Computed values

ZnTi6N4 (space group Cmcm) by r2SCAN -> E_above_hull 25 meV/atom, E<sub>coh</sub> 5.96 eV per atom, total density of states (TDOS) at E<sub>F</sub> 0.46 per eV per atom, bare linear specific-heat coefficient γ<sub>b</sub> 12.1 mJ/(mol K²), theoretical density 5.49 g/cm³
Ni4 Pt1 Y1 (space group Cmmm, #65) by r2SCAN -> E_above_hull 0.0 meV/atom, E<sub>coh</sub> 5.21 eV per atom, total density of states (TDOS) at E<sub>F</sub> 0.70 per eV per atom, bare linear specific-heat coefficient γ<sub>b</sub> 9.90 mJ/(mol K²), theoretical density 10.14 g/cm³, formation energy with SOC -0.468 eV per atom
Rh1 Si3 Y3 (space group C2/m, #12) by r2SCAN -> E_above_hull 0.0 meV/atom, E<sub>coh</sub> 5.54 eV per atom, total density of states (TDOS) at E<sub>F</sub> 0.52 per eV per atom, bare linear specific-heat coefficient γ<sub>b</sub> 8.54 mJ/(mol K²), theoretical density 5.32 g/cm³
Bi2 Sc6 V1 (space group P-62m, #189) by r2SCAN -> E_above_hull 14 meV/atom, E<sub>coh</sub> 4.14 eV per atom, total density of states (TDOS) at E<sub>F</sub> 0.60 per eV per atom, bare linear specific-heat coefficient γ<sub>b</sub> 12.69 mJ/(mol K²), theoretical density 5.71 g/cm³, formation energy with SOC -0.406 eV per atom
Li3 Pa1 Te6 Y2 (space group C2/m, #12) by r²SCAN+rVV10 -> E_above_hull 29 meV/atom, E<sub>coh</sub> 4.30 eV per atom, total density of states (TDOS) at E<sub>F</sub> 0.48 per eV per atom, bare linear specific-heat coefficient γ<sub>b</sub> 13.6 mJ/(mol K²), theoretical density 5.79 g/cm³, formation energy with SOC -1.341 eV per atom
Ba5Ga5As (space group P-6m2) by r2SCAN -> E_above_hull 42 meV/atom, E<sub>coh</sub> 3.16 eV per atom, total density of states (TDOS) at E<sub>F</sub> 0.24 per eV per atom, bare linear specific-heat coefficient γ<sub>b</sub> 6.3 mJ/(mol K²), theoretical density 5.65 g/cm³
Au6Ga2Al (space group P-62m) by r2SCAN -> E_above_hull 95 meV/atom, E<sub>coh</sub> 3.43 eV per atom, total density of states (TDOS) at E<sub>F</sub> 0.28 per eV per atom, bare linear specific-heat coefficient γ<sub>b</sub> 5.94 mJ/(mol K²), theoretical density 14.23 g/cm³, formation energy with SOC -0.123 eV per atom
Ag3 Ge1 Te6 Y2 (space group C2/m, #12) by r²SCAN+rVV10 -> E_above_hull 84 meV/atom, E<sub>coh</sub> 3.77 eV per atom, total density of states (TDOS) at E<sub>F</sub> 0.34 per eV per atom, bare linear specific-heat coefficient γ<sub>b</sub> 9.6 mJ/(mol K²), theoretical density 6.69 g/cm³, formation energy with SOC -0.658 eV per atom
Al1 Ga4 Zn1 (space group C2/c, #15) by r2SCAN -> E_above_hull 115 meV/atom, E<sub>coh</sub> 2.62 eV per atom, total density of states (TDOS) at E<sub>F</sub> 0.36 per eV per atom, bare linear specific-heat coefficient γ<sub>b</sub> 5.04 mJ/(mol K²), theoretical density 5.87 g/cm³
Ni1 Si3 Sm1 (space group Cmmm, #65) by r2SCAN -> E_above_hull 0.0 meV/atom, total density of states (TDOS) at E<sub>F</sub> 0.24 per eV per atom, bare linear specific-heat coefficient γ<sub>b</sub> 2.80 mJ/(mol K²), theoretical density 5.82 g/cm³
Cu1 O1 Sb1 Y1 (space group P4/nmm, #129) by r2SCAN -> E_above_hull 31 meV/atom, E<sub>coh</sub> 5.18 eV per atom, total density of states (TDOS) at E<sub>F</sub> 0.19 per eV per atom, bare linear specific-heat coefficient γ<sub>b</sub> 1.80 mJ/(mol K²), theoretical density 6.46 g/cm³, formation energy with SOC -1.828 eV per atom
RhPdZnIn (space group Pmmm) by r2SCAN -> E_above_hull 30 meV/atom, E<sub>coh</sub> 3.88 eV per atom, total density of states (TDOS) at E<sub>F</sub> 0.22 per eV per atom, bare linear specific-heat coefficient γ<sub>b</sub> 2.04 mJ/(mol K²), theoretical density 10.57 g/cm³
Nb1 Rh1 Ta4 (space group Cmmm, #65) by r2SCAN -> E_above_hull 9 meV/atom, E<sub>coh</sub> 7.53 eV per atom, total density of states (TDOS) at E<sub>F</sub> 0.53 per eV per atom, bare linear specific-heat coefficient γ<sub>b</sub> 7.50 mJ/(mol K²), theoretical density 14.86 g/cm³, formation energy with SOC -0.250 eV per atom
Mg14ZrCu (space group Amm2) by r2SCAN -> E_above_hull 63 meV/atom, E<sub>coh</sub> 2.06 eV per atom, total density of states (TDOS) at E<sub>F</sub> 0.40 per eV per atom, bare linear specific-heat coefficient γ<sub>b</sub> 15.0 mJ/(mol K²), theoretical density 2.39 g/cm³
Sb1 Ta1 Ti2 (space group P4/mmm, #123) by r2SCAN -> E_above_hull 60 meV/atom, E<sub>coh</sub> 5.32 eV per atom, total density of states (TDOS) at E<sub>F</sub> 0.66 per eV per atom, bare linear specific-heat coefficient γ<sub>b</sub> 6.24 mJ/(mol K²), theoretical density 9.19 g/cm³, formation energy with SOC -0.353 eV per atom
Sc6PdIn3 (space group P21/m) by r2SCAN -> E_above_hull 81 meV/atom, E<sub>coh</sub> 4.05 eV per atom, total density of states (TDOS) at E<sub>F</sub> 0.74 per eV per atom, bare linear specific-heat coefficient γ<sub>b</sub> 17.3 mJ/(mol K²), theoretical density 5.42 g/cm³